Computed values

CsRb3H4 [I4/mmm]
functional: r2SCAN+rVV10
enthalpy of formation: -0.3 eV atom⁻¹

CdGeMg2O4 [Pmm2, orthorhombic]
functional: r2SCAN+rVV10
enthalpy of formation: -1.7 eV atom⁻¹

TiTa2Si4Ge2 [P1]
functional: PBEsol
enthalpy of formation: -0.5 eV atom⁻¹

Ag2HPS4 [P1, triclinic]
functional: r2SCAN
enthalpy of formation: -0.3 eV atom⁻¹

Ti9ZnIn2 [P4/mmm]
functional: r2SCAN
enthalpy of formation: -0.2 eV atom⁻¹

B20 OsSi
functional: HSE06
enthalpy of formation: -0.5 eV atom⁻¹
observed: formation enthalpy = -65.2 kJ/mol, or -0.338 eV/atom (298 K)

BeMgGeTe4 [I-4, tetragonal]
functional: PET-MAD-S 1.6 (machine-learned potential)
enthalpy of formation: -0.4 eV atom⁻¹

CuAlOSe [P21/c]
functional: r2SCAN
enthalpy of formation: -1.6 eV atom⁻¹

HfFeCu2 [P1, triclinic]
functional: r2SCAN
enthalpy of formation: -0.2 eV atom⁻¹

MnPuO4 [Cmmm]
functional: r2SCAN+U
enthalpy of formation: -2.6 eV atom⁻¹

NaLiY2Cl8 [Cmmm]
functional: r2SCAN+rVV10
enthalpy of formation: -2.5 eV atom⁻¹

Mg2AgAlS4 [Aem2, orthorhombic]
functional: TPSS
remark: doubtful: it includes the strain energy of another functional's geometry
enthalpy of formation: -1.1 eV atom⁻¹

TaNb6Sn [Pm-3, cubic]
functional: r2SCAN
enthalpy of formation: -0.1 eV atom⁻¹

Tl3In5S4 [P3m1]
functional: MS2
remark: doubtful: it includes the strain energy of another functional's geometry
enthalpy of formation: -0.3 eV atom⁻¹

Rh3V2O10 [P4_2/mnm, tetragonal]
functional: r2SCAN+rVV10
enthalpy of formation: -1.7 eV atom⁻¹

La2VN2 [C2/m]
functional: r2SCAN
enthalpy of formation: -1.2 eV atom⁻¹

SrNb3Se6 [P6_3/mcm, hexagonal]
functional: r2SCAN+rVV10
enthalpy of formation: -1.3 eV atom⁻¹

YPdAs [Pnma, orthorhombic]
functional: r2SCAN+D3(BJ)-ATM
enthalpy of formation: -1.3 eV atom⁻¹

Co4Nb2O9 [P-3c1, trigonal]
functional: r2SCAN+D3
remark: D3 may have made this false
enthalpy of formation: -2.0 eV atom⁻¹

Ba2Al3GaO8 [P1, triclinic]
functional: PBEsol
enthalpy of formation: -2.9 eV atom⁻¹

Mn4Co2Bi [Cmcm, orthorhombic]
functional: r2SCAN
enthalpy of formation: -0.1 eV atom⁻¹

CeTbSe3 [Pnma, orthorhombic]
functional: r2SCAN
enthalpy of formation: -2.2 eV atom⁻¹

In4WO5 [I-4, tetragonal]
functional: r2SCAN
enthalpy of formation: -1.4 eV atom⁻¹

NbClF8 [Pcca]
functional: r2SCAN+rVV10
enthalpy of formation: -2.3 eV atom⁻¹

HfZrI4Cl2 [C2, monoclinic], 1:1 superlattice
functional: vdW-DF
remark: doubtful: it includes the strain energy of another functional's geometry
enthalpy of formation: -1.5 eV atom⁻¹

CsNiH [Cmcm, orthorhombic]
functional: HSE06
enthalpy of formation: 0.0 eV atom⁻¹

SrNi5In [R-3m, rhombohedral]
functional: r2SCAN
enthalpy of formation: -0.1 eV atom⁻¹

Ti2TaPb [P4/mmm, tetragonal]
functional: r2SCAN
enthalpy of formation: -0.1 eV atom⁻¹

α-CrPO4
functional: r2SCAN+U
enthalpy of formation: -2.5 eV atom⁻¹

Al4SnSb2Te [I-42m]
functional: PBEsol+D3(BJ)
enthalpy of formation: 0.0 eV atom⁻¹

SrNi2Ir3 [P6/mmm, hexagonal]
functional: r2SCAN
enthalpy of formation: -0.2 eV atom⁻¹

AgCu2HS2O10 [C2/m, monoclinic]
functional: r2SCAN
enthalpy of formation: -1.0 eV atom⁻¹